First-principles data

According to r²SCAN, BaCd(SO₄)₂ (space group C2/m) has a conventional cell volume of 362.2 Å³ and a number of atoms in the cell of 24.
At the r²SCAN level, Zr₂O (space group P-3m1) shows a conventional cell volume of 48.30 Å³ and a number of formula units Z of 1.
At the GGA-PBEsol level, Y4Zn2SnSiN8 (space group Cm) shows a volume of the unit cell of 499.5 Å³ and a number of formula units Z of 2.
According to r²SCAN, Ti₆C₅ (space group C2/m) has a unit-cell volume (22 atoms) of 244.3 Å³.
At the GGA-PBEsol level, La₂Rh₄CoNiB₂ (space group I4/mmm) shows a unit cell volume (20 atoms) of 288.0 Å³ and a volume per atom of 14.40 Å³.
According to r2SCAN+rVV10, Be₂HfZrTe₂ (space group P-3m1) has a cell volume of 108.9 Å³ and a number of atoms in the cell of 6.
At the LDA level, VCl₃ (space group R-3) shows a cell volume (hexagonal axes, Z = 6) of 485.5 Å³.
At the r²SCAN level, Ru₃Ir (space group P6₃/mmc) shows a unit-cell volume (16 atoms) of 219.0 Å³.
According to r2SCAN+rVV10, RaCu₂TiS₄ (space group P3₁21) has a volume of the unit cell (24 atoms) of 533.5 Å³ and a volume per atom of 22.23 Å³.
At the rev-vdW-DF2 level, Ga₃AlP₂As₂ (space group Pm) shows a cell volume of 177.7 Å³, a number of formula units Z of 1 and a volume per atom of 22.21 Å³.
According to PBE+D3, In₂Ga₂PSb₃ (space group Amm2) has a unit cell volume (16 atoms) of 476.6 Å³.
According to r²SCAN, KAlPH (space group P3m1) has a cell volume V of 80.64 Å³ and a number of formula units Z of 1.
At the rev-vdW-DF2 level, WMo₃S₄Te₄ (space group P-6m2) shows a cell volume of 255.9 Å³, a number of formula units Z of 1 and a volume per atom of 21.33 Å³.
According to r²SCAN, AlIrO₄ (space group Cmmm) has a conventional cell volume (12 atoms) of 118.2 Å³.
At the GGA-PBEsol level, Ge-IV shows a unit cell volume (16 atoms) of 344.8 Å³.
At the PET-MAD-S 1.6 (machine-learned potential) level, Ag₄Cu (space group P4/mmm) shows a unit-cell volume of 162.1 Å³, a number of atoms in the cell of 10 and a volume per atom of 16.21 Å³.
At the r²SCAN level, B2 LaIn shows a volume of the unit cell of 61.94 Å³ and a number of formula units Z of 1.
At the r2SCANh level, Na3Lu4YAg2O10 (space group R-3m) shows a volume of the conventional unit cell (hexagonal axes, Z = 3) of 850.2 Å³.
At the PET-OMat-S (machine-learned potential) level, In₃GaAsBi₃ (space group Pmm2) shows a cell volume V of 286.5 Å³, a number of atoms in the cell of 8 and a volume per atom of 35.81 Å³.
At the GGA-PBEsol level, Ca₂Co₃NiSi₄ (space group C222) shows a cell volume (20 atoms) of 291.2 Å³ and a volume per atom of 14.56 Å³.
According to r2SCAN+U, Ca₂TiWO₆ (space group P2₁/c) has a cell volume (20 atoms) of 232.4 Å³.
At the LAK level, B2 YCu shows a unit-cell volume of 43.97 Å³ and a number of formula units Z of 1.
According to GGA-PBEsol, Ni₂TiAl (space group Fm-3m) has a cell volume V (16 atoms) of 197.9 Å³.
At the r²SCAN level, Ac₂ZnO₄ (space group P4/nmm) shows a unit-cell volume (14 atoms) of 219.2 Å³ and a volume per atom of 15.66 Å³.